Simulation summary

r²SCAN+rVV10 predicts that KLuPo2 (P63/mmc) has a magnitude of e²qQ/h at the Lu site of 68.8 MHz, a highest Lu NQR frequency of 14.7 MHz, an electric field gradient Vzz at Po of -1.40 ×10²¹ V/m² and a Po-site field-gradient asymmetry parameter of 0.00. r2SCAN predicts that Li7TaO6 (R3, rhombohedral) has a refractive index for light polarized perpendicular to the c axis of 1.786 and a refractive index for light polarized along the c axis of 1.824. r2SCAN predicts that TiTa3N6 (C2/m, monoclinic) has a theoretical density of 9.42 g/cc, an E_coh of 6.92 eV per atom and a density of states at the Fermi level of 0.196 per eV per atom. HSE06 predicts that LiNbIrAl (F-43m, cubic) has a calculated direct gap Eg^dir of 1.53 eV, a calculated band gap with SOC of 0.65 eV and a calculated smallest direct gap including spin–orbit coupling (SOC) of 1.42 eV. r²SCAN+rVV10 predicts that Sr3Au4Sb2 (C2/m) has a modulus of elasticity in shear of 28.2 GPa, an E of 73.0 GPa, a negative ratio of transverse to axial strain of 0.29, a theoretical density of 8.95 g/cc, a bulk modulus −V(∂P/∂V) of 53.7 GPa and a universal anisotropy factor AU of 0.46. r2SCAN gives ZrVP (P-62m) a total magnetic moment per atom of 0.45 μB per atom. HSE06 gives Al on Ga's site next to Si on Ga's site in InGaZnO4 (P2/m) (an ordered alloy) a net spin magnetic moment ms at defect charge +1 of 0 Bohr magnetons. r2SCAN gives the CsK2LiGe2Si2(101) surface (P212121, orthorhombic) (remark: perhaps lowered by a distortion) an E_surf of 0.31 J m⁻². PBEsol gives CaLaPd2As2 (P-3m1, trigonal) (+2.4% axial strain in the [11-20] direction) a volume per atom of 21.3 Å^3/atom. r2SCAN gives CaAuGa2 (Cmcm, orthorhombic) a reflectivity (450 nm) of 58 %, a reflectivity (550 nm) of 55 %, a reflectivity (633 nm) of 55 % and a reflectivity (650 nm) of 55 %. r2SCAN predicts that Sc2Fe3Cu (P63/mmc) has an electric field gradient Vzz at Cu of -3.82 ×10²¹ V/m², a Cu-site field-gradient asymmetry parameter of 0.00, a magnitude of e²qQ/h at the Cu site of 20.3 MHz and a highest Cu NQR frequency of 10.2 MHz. HSE06 + SOC predicts that electron transport in scheelite-type strontium molybdate(VI) (I41/a, tetragonal) has a maximum power factor divided by relaxation time at room temperature of 6.4 ×10¹⁰ W/(m K² s), a maximum power factor divided by relaxation time at 600 K of 14 ×10¹⁰ W/(m K² s) and a maximum power factor divided by relaxation time at 900 K of 19 ×10¹⁰ W/(m K² s). r2SCAN predicts that VCo7 (P-6m2, hexagonal) (remark: doubtful) has a vt (polycrystal) of 3.262 km s⁻¹ and a θD from elastic constants of 490.4 K. r2SCAN predicts that Co15Ni2Sn (P4/nmm) has a theoretical density of 9.16 g/cc, an E_coh of 4.63 eV per atom and a density of states at the Fermi level of 0.63 per eV per atom. PBEsol gives FeSc2Si2 (P4/mbm, tetragonal) (lattice fixed to that of FeTi2Si2) a density of states N(E) averaged over approximately EF ± 0.2 eV of 0.624 states/eV per atom, a spin polarization around the Fermi energy of -0.52 % and a maximum local spin moment of 0.683 Bohr magnetons. r2SCAN gives ZrNi4P2 (P42/mnm, tetragonal) a vF,rms of 0.24 ×10⁶ m/s, a logarithmic moment ωln of the Eliashberg function of 22 meV, a ħω̄_2 of 26 meV, a λ⟨(ħω)²⟩ of 270 meV², an energy below which phonons contribute 50% of the EPC constant λ of 21 meV and a highest phonon energy ħω_max of 51 meV. r2SCAN predicts that La2ScPd3Sn4 (P-4m2) has an absorption cross section per unit volume of a small sphere in water from 400 to 700 nm of 19 μm²/μm³ and an absorption cross section per unit volume of a small sphere in water from 700 to 1350 nm of 6.4 μm²/μm³. r2SCAN gives Ca2Au3InGe4 (P-4m2, tetragonal) an average interband contribution to Im(ε) in the 800–2500 nm range of 26. r2SCAN gives the (100) facet of tulameenite (FePt2Cu) (PtCu termination above FePt) a workfunction of 4.86 eV. PBEsol+DMFT predicts that the LaRhNiSnSb(100) surface (P4/nmm, tetragonal) (8.8 Å thick film) has a largest local d moment surviving at long times in the paramagnet of 0.108 Bohr magnetons, a max. instantaneous d moment of 1.180 Bohr magnetons and a quasiparticle mass enhancement 1/Z of 1.171. r²SCAN + SOC predicts that BaTi4Se8 (R-3m, rhombohedral) has a MAE/V of -0.075 MJ/m³, a magnetocrystalline anisotropy energy of -0.041 meV per magnetic atom and a spin magnetization μ₀M of 0.06 T. r²SCAN+rVV10 gives amorphous Zr2Al2O7 (remark: a learned potential made the glass) a mass per unit volume of 4.53 g/cc. HSE06 gives Rh2TiTe3 (P21/m) a calculated band-gap energy of 0.00 eV. PET-OMAD-S (machine-learned potential) predicts that indium at the aluminum position in LaZnAl (P4/nmm, tetragonal) (substitution level 1/8) has a substitution energy of 0.11 eV.